First-principles data

Calculations on La2 N1 Te1 (Cccm, orthorhombic) with r²SCAN+rVV10 yield an interstitial electron count per f.u. of 0.11.